Compound & Space group & Case & Functional & Remark & Result \\
\hline
wolframite-type ScTaO4 & - & Sc-on-Ta antisite (Sc_{Ta}) & r2SCAN with HSE06 band edges & further charges may be stable & (3+/2+) CTL above the VBM 0.55 eV; (3+/2+) CTL below the CBM 5.25 eV; (2+/-) CTL above the VBM 0.93 eV; (2+/-) CTL below the CBM 4.88 eV; (-/2-) CTL above the VBM 1.52 eV; (-/2-) CTL below the CBM 4.28 eV \\
tetragonal Ta3W2Mo4 intermetallic & No. 139 & spin-orbit: if heavy & the Boltzmann equation for a metal (on r2SCAN's electron-phonon coupling, with PBEsol's spin-orbit correction) & - & phonon-limited electrical resistivity at room temperature 5.22 uOhm cm; minimum over directions of the phonon-limited resistivity ρ at room temperature (r2SCAN, with SOC correction if any) 4.50 uOhm cm; r2SCAN electrical resistivity anisotropy ratio (max/min, including any SOC correction) 1.71; electron λ_mfp (300 K, r2SCAN, any SOC correction applied) 20.5 nm; Drude relaxation time at room temperature (r2SCAN, with any spin-orbit correction) 23.2 fs; r2SCAN resistivity of a square wire of width 8 nm at room temperature, including any spin-orbit correction 15.3 uOhm cm \\
rhombohedral MgV3Fe8 intermetallic & No. 160 & - & MACE-MPA-0 (machine-learned potential) & - & bulk modulus 150 GPa \\
cubic HfTaMnFe intermetallic & No. 216 & 57Fe nuclear gamma resonance (NGR) spectrum & DFT (r2SCAN) & - & Fe Mössbauer isomer shift with respect to α-iron -0.19 mm/s; ΔEQ(Fe) 0.00 mm/s \\